DFT results

Formula  Symmetry  Functional  Result
Ge2SiS6  #24  r2SCAN+rVV10  unit cell volume 819.0 Å³; number of atoms in the cell 36
RbK3Te2O6  #147  r2SCAN+rVV10  unit cell volume 240.2 Å³; number of formula units Z 1
LiScO2  P-6m2  GGA-PBE  unit cell volume (4 atoms) 46.49 Å³
AuCaSi  #187  r²SCAN  unit cell volume (Z = 1) 64.16 Å³
Zn2Co4Fe  #65  r²SCAN  unit cell volume 170.8 Å³; number of atoms in the cell 14
Pd3Cu2Au4Sb3  #156  GGA-PBE  unit cell volume 252.6 Å³; number of atoms in the cell 12
Ta3NbAl4  Pm  r²SCAN  unit cell volume (8 atoms) 133.0 Å³
IrRe3  #221  r²SCAN  unit cell volume 58.14 Å³; number of atoms in the cell 4
PbIrGd  #189  r²SCAN  unit cell volume 201.1 Å³; number of formula units Z 3; volume per atom 22.34 Å³
double perovskite CrFeLa2O6  #14  r2SCAN+U  unit cell volume 240.4 Å³; number of formula units Z 2
HoBr3  #12  r2SCAN+rVV10  unit cell volume (Z = 4) 541.3 Å³
TiZrGeSi3  #5  GGA-PBEsol  unit cell volume 185.7 Å³; number of formula units Z 2
CsCN  #59  HSE  unit cell volume (6 atoms) 191.6 Å³
Ga2S3  #109  r2SCAN+rVV10  unit cell volume (20 atoms) 477.6 Å³
RbCsBr2F2  #107  HSE  unit cell volume 358.3 Å³; number of atoms in the cell 12
AgCd2GaS4  Pmn21  vdW-DF2  unit cell volume (Z = 2) 417.0 Å³